Simulation summary

Mg3N [P63/mmc] | PBE | E_form: -0.4 eV atom⁻¹
Ti2Na2TeO8 [P43212] | r2SCAN+rVV10 | E_form: -2.4 eV atom⁻¹